DFT results

crystal & space group & method & remark & result \\
\hline
MgHgZn2Se4 & I-42m, No. 121 & HSEsol & - & cell volume V 393.6 Å³; number of formula units Z 2 \\
CaScSb & P4/nmm & optB88-vdW & - & cell volume V 161.3 Å³; number of formula units Z 2 \\
Pb3S2Se & Immm, No. 71 & rSCAN & - & cell volume V 327.9 Å³; number of atoms in the cell 12; volume per atom 27.33 Å³ \\
NbTiSi4 & C2/m, No. 12 & LDA & - & cell volume V 338.4 Å³; number of formula units Z 4; volume per atom 14.10 Å³ \\
PbGeS3 & P21/c & r²SCAN & - & cell volume V (Z = 4) 543.6 Å³; volume per atom 27.18 Å³ \\
PdMnO2 & R-3m, No. 166 & GGA-PBEsol & doubtful & cell volume V (hexagonal axes) 125.3 Å³; number of formula units Z 3; volume per atom 10.44 Å³ \\
In3B2P3As2 & Imm2, No. 44 & GGA-PBEsol & - & cell volume V (Z = 2) 400.5 Å³; volume per atom 20.03 Å³ \\
CsPCl6 & F-43m, No. 216 & LDA & - & cell volume V (Z = 4) 842.5 Å³ \\
WAlSe4 & Cmmm, No. 65 & HSE03 & - & cell volume V (12 atoms) 268.8 Å³; volume per atom 22.40 Å³ \\
tungsten trioxide (WO3) & Pbcn, No. 60 & r²SCAN & - & cell volume V 430.9 Å³; number of atoms in the cell 32 \\
ScHf2Nb & Pmm2, No. 25 & GGA-PBEsol & - & cell volume V 83.15 Å³; number of atoms in the cell 4 \\
Ru3Pt2CuAl2 & P4/mmm & r²SCAN & - & cell volume V (Z = 1) 110.2 Å³; volume per atom 13.77 Å³ \\
Sr2HfBiO6 & P-1 & r²SCAN & - & cell volume V (10 atoms) 146.5 Å³; volume per atom 14.65 Å³ \\
Ta2Co & I4/mcm, No. 140 & HSEsol & - & cell volume V (Z = 4) 178.8 Å³ \\
KNdSiS4 & P21 & r2SCAN+rVV10 & - & cell volume V (14 atoms) 349.7 Å³ \\
Pd3TlH & Pm-3m & r2SCAN+rVV10 & - & cell volume V (Z = 1) 67.45 Å³; volume per atom 13.49 Å³ \\
LaScH2I4 & C2/m & PET-OMat-S+D3(BJ) (machine-learned potential) & - & cell volume V 826.0 Å³; number of formula units Z 4 \\
Cd2STe & R3m & GGA-PBEsol & - & cell volume V (hexagonal axes, 24 atoms) 704.3 Å³ \\
MgCdPd4Ga2 & P4/mmm & vdW-DF2 & - & cell volume V 139.6 Å³; number of formula units Z 1 \\
HfZr2C3 & I4/mmm & r²SCAN & - & cell volume V (12 atoms) 154.6 Å³; volume per atom 12.88 Å³ \\
Fe2Co3Pd3 & P-4m2 & RPBE & - & cell volume V 106.7 Å³; number of formula units Z 1; volume per atom 13.34 Å³ \\
BaZnGe & P4/nmm, No. 129 & HSE & - & cell volume V (Z = 2) 160.5 Å³; volume per atom 26.75 Å³ \\
Ti4W2AlSn & R-3m & SevenNet-l3i5 (machine-learned potential) & - & cell volume V (hexagonal axes, 24 atoms) 399.9 Å³ \\
In2TeSe & P3m1, No. 156 & vdW-DF & - & cell volume V 300.2 Å³; number of formula units Z 2 \\
IrCo2 & P-3m1, No. 164 & GGA-PBEsol & not the ground state & cell volume V (Z = 1) 35.80 Å³ \\
nickel orthoborate (Ni3(BO3)2) & Pnnm, No. 58 & HSE & - & cell volume V (Z = 2) 200.2 Å³ \\
CsTiICl2 & P4/mmm & revPBE & - & cell volume V 168.0 Å³; number of formula units Z 1 \\
YMoC2 & P63/mmc & r²SCAN & - & cell volume V 100.0 Å³; number of formula units Z 2 \\
Co2(TeO3)Cl2 & P2_1/m, No. 11 & r2SCAN+U+rVV10 & - & cell volume V (16 atoms) 263.4 Å³ \\
CdZnO2 & P3m1, No. 156 & MACE-MPA-0+D3(BJ) (machine-learned potential) & - & cell volume V 171.1 Å³; number of formula units Z 3; volume per atom 14.26 Å³ \\
La6CuAuGa4 & I4/mmm, No. 139 & r2SCAN+SOC & - & cell volume V (24 atoms) 635.3 Å³ \\
Ba2Ca2Sb2F & I4/mmm, No. 139 & r2SCAN+rVV10 & - & cell volume V (Z = 2) 428.5 Å³ \\